r2SCAN meta-GGA predicts that β-SnB4O7 has a calculated dE_g/d ln V of -0.11 eV, a pressure derivative of the band gap of 0.8 meV per GPa and a calculated change in the minimum direct gap per unit volumetric strain of -1.31 eV.